Simulation summary

Task: estimate the DFT (r2SCAN) result for MoGe (space group P213).
Answer: ε_1 at 633 nm 13 and ε″(633 nm) 14

Q: What does DFT (r2SCAN) give for MgCuAgGa (space group F-43m)?
A: The ε_1 at 633 nm is 8.7 and the ε″(633 nm) is 23.

Task: estimate the DFT (r2SCAN) result for Sc3AuC (space group P-6, no. 174).
Answer: ε_1 at 633 nm 1.9 and ε″(633 nm) 14

Task: estimate the DFT (r2SCAN) result for AuAlBi (space group P4/nmm).
Answer: ε_1 at 633 nm -15 and ε″(633 nm) 26

Task: estimate the DFT (r2SCAN) result for PtCuSb (space group Cmce, no. 64).
Answer: ε_1 at 633 nm -9.9 and ε″(633 nm) 18

Task: estimate the DFT (r2SCAN) result for LaNiRhZn (space group R3m, no. 160).
Answer: ε_1 at 633 nm -1.5 and ε″(633 nm) 20

Task: estimate the DFT (r2SCAN) result for YCo2RhSi2 (space group Imma, no. 74).
Answer: ε_1 at 633 nm -0.62 and ε″(633 nm) 18

Task: estimate the r2SCAN+rVV10 result for NiHfTe (space group Cmcm, no. 63).
Answer: ε_1 at 633 nm 11 and ε″(633 nm) 10

Q: What does DFT (r2SCAN) give for TiTaMnFe (space group P4mm)?
A: The ε_1 at 633 nm is 19 and the ε″(633 nm) is 31.

Q: What does DFT (r2SCAN) give for ErAgSn (space group P63mc)?
A: The ε_1 at 633 nm is 15 and the ε″(633 nm) is 34.

Q: What does DFT (r2SCAN) give for Y2Rh3IrSi4 (space group P-4m2, no. 115)?
A: The ε_1 at 633 nm is 0.03 and the ε″(633 nm) is 13.

Task: estimate the DFT (r2SCAN) result for Ru5CuAl6 (space group Immm, no. 71).
Answer: ε_1 at 633 nm 1.7 and ε″(633 nm) 13

Q: What does DFT (r2SCAN) give for Y4Pt5Cu (space group C2/m, no. 12)?
A: The ε_1 at 633 nm is 0.53 and the ε″(633 nm) is 15.

Task: estimate the DFT (r2SCAN) result for Ti3Mo2Ga (space group Cmmm).
Answer: ε_1 at 633 nm 0.75 and ε″(633 nm) 31

Q: What does DFT (r2SCAN) give for MgPt2Au (space group P4/mmm, no. 123)?
A: The ε_1 at 633 nm is -6.6 and the ε″(633 nm) is 22.

Task: estimate the DFT (r2SCAN) result for ordered Ba0.5Sr0.5IrN (space group P-4m2, no. 115).
Answer: ε_1 at 633 nm -2.3 and ε″(633 nm) 4.5

Q: What does DFT (r2SCAN) give for Mg5Rh2Au (space group Pbam)?
A: The ε_1 at 633 nm is -2.9 and the ε″(633 nm) is 14.

Task: estimate the DFT (r2SCAN) result for ScAg3In (space group Cmcm).
Answer: ε_1 at 633 nm -4.9 and ε″(633 nm) 17

Task: estimate the r2SCAN+rVV10 result for La10Sb3Te3 (space group P-62m, no. 189).
Answer: ε_1 at 633 nm -1.5 and ε″(633 nm) 8.3

Q: What does DFT (r2SCAN) give for BaCu2Al3 (space group P6/mmm, no. 191)?
A: The ε_1 at 633 nm is -8.9 and the ε″(633 nm) is 25.

Q: What does DFT (r2SCAN) give for Zr3Cu4Sn2 (space group P-62m)?
A: The ε_1 at 633 nm is 3.5 and the ε″(633 nm) is 23.

Q: What does r2SCAN+rVV10 give for Y5GeBi4 (space group I4/m, no. 87)?
A: The ε_1 at 633 nm is 5.0 and the ε″(633 nm) is 8.9.

Task: estimate the DFT (r2SCAN) result for SrCu2Si (space group R-3m).
Answer: ε_1 at 633 nm -4.2 and ε″(633 nm) 15

Q: What does DFT (r2SCAN) give for La2Cu3SnGe4 (space group P-4m2, no. 115)?
A: The ε_1 at 633 nm is -2.3 and the ε″(633 nm) is 25.